Calculated properties

Task: estimate the r²SCAN result for L12 TiZn3 (Pm-3m, cubic).
Answer: vibrational contribution to the free energy at 50 K 30 meV atom⁻¹, vibrational contribution to the free energy at 100 K 26 meV atom⁻¹, vibrational contribution to the free energy at 200 K 8 meV atom⁻¹, vibrational contribution to the free energy at 298 K -22 meV atom⁻¹, vibrational contribution to the free energy at 600 K -156 meV atom⁻¹ and vibrational contribution to the free energy at 1000 K -393 meV atom⁻¹

Task: estimate the r2SCAN+rVV10 result for Bi1 Cl6 K1 Tl2 (R3, rhombohedral).
Answer: effective mass of conduction electrons within the a–b plane 1.6 mₑ and electron effective mass m_e* along the c direction 1.0 mₑ

Q: What does r2SCAN+rVV10 give for Rb1 S1 Se2 Sn1 (P-1, triclinic) (300 K)?
A: The median mean free path of heat-carrying phonons is 10 nm, the median speed of heat-carrying phonons is 1.5 km/s and the median lifetime of the phonons responsible for heat conduction is 5.8 ps.

Task: estimate the r²SCAN result for Ca2 La1 Mg9 (R-3m, rhombohedral).
Answer: main component V_zz of the EFG tensor at Ca -0.26 ×10²¹ V/m², quadrupole asymmetry parameter for calcium 0.00, abs(C_Q) for Ca 0.257 MHz, position of the highest-frequency peak in the calcium NQR spectrum 0.055 MHz, main component V_zz of the EFG tensor at La -1.53 ×10²¹ V/m² and quadrupole asymmetry parameter for lanthanum 0.00

Task: estimate the r²SCAN result for KLuO2 (R-3m) (at 600 K).
Answer: κ-weighted median phonon group velocity for transport along the most conductive direction 2.3 km/s and median relaxation time τ of the heat carriers in the direction of maximum thermal conductivity 3.9 ps

Q: What does rSCAN give for B2 Ga1 N1 P2 (P3m1, trigonal)?
A: The cell volume per atom is 12 Å³ per atom.

Task: estimate the r2SCAN+rVV10 with HSE06 band edges result for Hf3Ge(110) [P42/n] on a SiC(110) [F-43m] substrate (remark: this method failed a lab check: a barrier's change between two metals on one substrate).
Answer: barrier height Φ_Bn 0.50 eV and barrier height Φ_Bp 1.72 eV

Task: estimate the r2SCAN+rVV10 result for Au1 K1 O1 (I4/mmm, tetragonal).
Answer: calculated bandgap energy 1.7 eV

Q: What does MS-PBEl give for Nb6C (P-31m)?
A: The density of states within about 0.2 eV of the Fermi energy is 0.949 states/eV per atom.

Q: What does r²SCAN give for cubic potassium metaaluminate?
A: The calculated bandgap energy is 3.7 eV.

Q: What does DFT-LDA give for Cs6Na3Ir3OCl17 (P1) (remark: doubtful)?
A: The calculated largest energy gap near the Fermi level is 0.986 eV.

Q: What does r²SCAN give for Cu1 Ga1 S4 Zn2 (I-42m, tetragonal) (600 K)?
A: The lattice contribution to the thermal conductivity along a within one grain of size 100 nm is 3.3 W m⁻¹ K⁻¹, the phonon thermal conductivity in the b direction inside one 100 nm grain is 3.3 W m⁻¹ K⁻¹ and the intragranular κ_lat along the c axis (grain size 100 nm) is 3.5 W m⁻¹ K⁻¹.

Task: estimate the r2SCAN with HSE06 band edges result for interstitial O in strontianite (SrCO3) (Pnma) (in the growth that favours it most).
Answer: defect formation energy at mid-gap 2.51 eV

Q: What does r2SCAN + SOC give for Bi1 F1 Pb1 S2 (P4/nmm, tetragonal)?
A: The magnitude of the valence-band spin splitting is 0.00 meV, the valence-band linear Rashba/Dresselhaus spin-splitting coefficient is 0.00 eV Å, the conduction band spin-splitting energy is 0.00 meV and the CB spin-splitting coefficient α is 0.00 eV Å.

Task: estimate the GGA-PBEsol result for Nb1 Ta10 V1 (C2/m, monoclinic).
Answer: lowest zone-centre optic mode frequency (negative when imaginary) 80.87 cm⁻¹

Q: What does r²SCAN give for Al4 Au8 Ca1 (I4/mmm, tetragonal)?
A: The worst-axis ρ_0λ is 15.1 ×10⁻¹⁶ Ω m².